Crystal & Space group & Case & Method & Static ε$_r$ & expt. \\
\hline
Na$_4$P$_2$S$_6$ & C2/m, monoclinic & - & r2SCAN meta-GGA & 6.6 & - \\
MgK$_2$H$_3$F & Immm, orthorhombic & external pressure of 3 GPa & r2SCAN meta-GGA & 6.1 & - \\
Al$_4$ScP$_5$ & I$\bar{4}$, tetragonal & - & DFT (PBEsol) & 11.5 & - \\
NiZnY$_2$O$_6$ & R$\bar{3}$, rhombohedral & - & r2SCAN+U & 27.3 & - \\
ZnTe & F$\bar{4}$3m, cubic & - & r2SCAN+rVV10 & 10.3 & static permittivity 9.7 (zincblende, 300 K) \\
GaInNiO$_4$ & Imma, orthorhombic & - & r2SCAN+U and HSE06 & 9.5 & - \\
GaLa$_2$N$_3$ & C2/c, monoclinic & - & r2SCANh & 36.5 & - \\
antimonselite (Sb$_2$Se$_3$) & - & - & r2SCAN and r2SCAN+rVV10 & 16.3 & static permittivity 110 (approximate, at 10 GHz) \\